First-principles data

Q: What does r2SCAN give for LiSrYS3 in C2/m?
A: The formation energy from the elements is -2.2 eV atom⁻¹.

Q: What does r2SCAN give for MnCrNb2 in P4/mmm, No. 123?
A: The L* is 81, the colour parameter a* is -1, the b* (CIELAB color) is -2 and the CIELAB chroma is 2.

Q: What does HSE06 give for FePTe in P2_1/c, No. 14 (at the lattice parameters of FeAsTe)?
A: The wavenumber of the lowest-lying optical phonon at the Brillouin zone centre (negative if imaginary) is 113.1 cm⁻¹.

Q: What does r2SCAN give for Pr3Si2S8I in C2/c, No. 15?
A: The K_0 is 52 GPa.

Q: What does LDA give for Co3AgNbTa in R3m, No. 160 (remark: doubtful: it includes the strain energy of another functional's geometry)?
A: The formation energy from the elements is 0.1 eV atom⁻¹.

Q: What does HSE06 give for the Si(Al)–N(O) pair in corundum (Al2O3) (remark: another spin is within 0.1 eV)?
A: The spin magnetic moment in the +2 charge state is 0 Bohr magnetons.

Task: estimate the PBEsol result for a Sc(i)⁰ center in Ga9TiSc2 in P4/mmm, No. 123 (24-atom supercell, referenced to the pure elements).
Answer: defect formation energy 2.9 eV

Q: What does r²SCAN+rVV10 give for C3H4N4Na2O7 in C2/c, No. 15?
A: The energy above the ground-state hull is 461 meV/atom, the cohesive energy per atom is 4.39 eV atom⁻¹ and the crystallographic density D_x is 2.06 g cm⁻³.